Simulation summary

Within MACE-MPA-0 (machine-learned potential), trigonal Mg2GeS4 (space group P-3m1) is found to have a lowest q = 0 optical phonon frequency ν_opt (minus sign if imaginary) of 81.38 cm-1.
orthorhombic La3Ni3Ge2 (space group Cmcm) was studied in DFT-PBEsol, where its lowest q = 0 optical phonon frequency ν_opt (minus sign if imaginary) equals 28.17 cm-1.
HgCd5S4Te2 (space group R3) was studied in DFT-r2SCAN, where its lowest q = 0 optical phonon frequency ν_opt (minus sign if imaginary) equals 30.07 cm-1.
A nanosheet of SnS2 was studied in DFT (LDA), where its lowest q = 0 optical phonon frequency ν_opt (minus sign if imaginary) equals 200.5 cm-1.
orthorhombic KBa2BiO5 (space group Immm) (ε_biax = -3% in the (010) plane) was studied in DFT-r2SCAN, where its lowest q = 0 optical phonon frequency ν_opt (minus sign if imaginary) equals -37.31 cm-1, its relative permittivity ε_r (electronic contribution, averaged over directions) equals 3.885 and its direction-averaged n(0) equals 1.971.
monoclinic Sn2CdO2Cl2 (space group C2/m) was studied in r2SCAN+rVV10, where its lowest q = 0 optical phonon frequency ν_opt (minus sign if imaginary) equals 57.81 cm-1.
Within DFT-r2SCAN, monoclinic Lu2HfO5 (space group C2/c) (with the lattice vectors of Lu2TiO5) is found to have a lowest q = 0 optical phonon frequency ν_opt (minus sign if imaginary) of 61.19 cm-1.
Within DFT-r2SCAN, hexagonal CuS (space group P63mc) is found to have a lowest q = 0 optical phonon frequency ν_opt (minus sign if imaginary) of 25.25 cm-1.
La4SnGe3 (space group Cm) (-1% biaxial strain in the (010) plane) was studied in PET-OMat-S (machine-learned potential), where its lowest q = 0 optical phonon frequency ν_opt (minus sign if imaginary) equals 55.06 cm-1.
Within PET-OMat-S (machine-learned potential), tetragonal Cu4TiTe4 (space group I-42m) is found to have a lowest q = 0 optical phonon frequency ν_opt (minus sign if imaginary) of 59.58 cm-1, an average lattice thermal conductivity at 300 K of 2.944 W/m-K, a lattice thermal conductivity κ_⊥ (normal to c) at 300 K of 3.209 W/m-K, a lattice thermal conductivity in the c direction at 300 K of 2.413 W/m-K and a κ_l,avg (300 K, no isotope scattering) of 2.966 W/m-K.
cubic VRh3 (space group Pm-3m) ([111] axis strained uniaxially by +0.75%) was studied in DFT-r2SCAN, where its lowest q = 0 optical phonon frequency ν_opt (minus sign if imaginary) equals 115.2 cm-1.
Within DFT-r2SCAN, monoclinic Li3PTeSe3 (space group Cm) is found to have a lowest q = 0 optical phonon frequency ν_opt (minus sign if imaginary) of 47.53 cm-1, a relative permittivity ε_r (electronic contribution, averaged over directions) of 5.186 and a direction-averaged n(0) of 2.277.
Within DFT-PBEsol, CaAuN (space group P42/mmc) is found to have a lowest q = 0 optical phonon frequency ν_opt (minus sign if imaginary) of -222.2 cm-1.
B2 TiRu (space group Pm-3m) (+6.75% shear strain between [001] and [110]) was studied in PET-OMAD-S (machine-learned potential), where its lowest q = 0 optical phonon frequency ν_opt (minus sign if imaginary) equals 202.5 cm-1.
orthorhombic Rb2Na2MgZn3As4 (space group Fmm2) (at 1.5 GPa) was studied in DFT-HSE06, where its lowest q = 0 optical phonon frequency ν_opt (minus sign if imaginary) equals 74.73 cm-1.
Within DFT-r2SCAN, orthorhombic TiPt4Al (space group Cmmm) is found to have a lowest q = 0 optical phonon frequency ν_opt (minus sign if imaginary) of 61.69 cm-1.
Within PET-OMat-S (machine-learned potential), tetragonal SnGe2SiS8 (space group P-4) is found to have a lowest q = 0 optical phonon frequency ν_opt (minus sign if imaginary) of 49.64 cm-1, an average lattice thermal conductivity at 300 K of 3.475 W/m-K, a lattice thermal conductivity κ_⊥ (normal to c) at 300 K of 3.437 W/m-K, a lattice thermal conductivity in the c direction at 300 K of 3.553 W/m-K and a κ_l,avg (300 K, no isotope scattering) of 3.522 W/m-K.
Within DFT-r2SCAN, rhombohedral Mg2Cd3S5 (space group R-3m) is found to have a lowest q = 0 optical phonon frequency ν_opt (minus sign if imaginary) of 52.79 cm-1, a relative permittivity ε_r (electronic contribution, averaged over directions) of 6.423 and a direction-averaged n(0) of 2.534.
orthorhombic Rb2PtSe2 (space group Immm) (under biaxial strain of +3.6% in the (100) plane, other dimensions fixed) was studied in DFT-HSE06, where its lowest q = 0 optical phonon frequency ν_opt (minus sign if imaginary) equals 40.64 cm-1.
tetragonal Sc2PN (space group P4/mmm) (at 1.5 GPa) was studied in DFT-HSE06, where its lowest q = 0 optical phonon frequency ν_opt (minus sign if imaginary) equals -198.8 cm-1.
Within DFT-HSE06, tetragonal MgMn2Au3 (space group P4/mmm) (remark: not the ground state) is found to have a lowest q = 0 optical phonon frequency ν_opt (minus sign if imaginary) of 59.80 cm-1.
Within GFN1-xTB (tight binding), rhombohedral In3P2 (space group R-3m) is found to have a lowest q = 0 optical phonon frequency ν_opt (minus sign if imaginary) of 96.03 cm-1.
tetragonal HfZrW2V4Ge4 (space group I4mm) was studied in DFT-HSE06, where its lowest q = 0 optical phonon frequency ν_opt (minus sign if imaginary) equals 82.86 cm-1.
orthorhombic AcLuTe3 (space group Cmcm) was studied in MACE-MPA-0 (machine-learned potential), where its lowest q = 0 optical phonon frequency ν_opt (minus sign if imaginary) equals 38.11 cm-1.